[LDA] IrPdSi in F-43m: lowest optical phonon at the zone centre (negative if imaginary) = 212.9 cm⁻¹, mean linear thermal expansion coefficient at 300 K = 6.540 10⁻⁶/K, mean Grüneisen parameter at 300 K = 1.866, heat capacity at constant pressure at 300 K = 68.19 J/(mol K), entropy at 298.15 K = 83.97 J/(mol K)
[PBEsol+DMFT] CoPt2Cu2 in P-3m1: electronic heat capacity coefficient γ = 88.15 mJ/(mol K²)